Task: estimate the r2SCAN+rVV10 result for CsMo3S3 (P6_3/m).
Answer: conventional cell volume 327.5 Å³ and number of formula units Z 2

Task: estimate the SevenNet-l3i5 (machine-learned potential) result for rutile ZnF2 (P42/mnm).
Answer: conventional cell volume 73.37 Å³ and number of formula units Z 2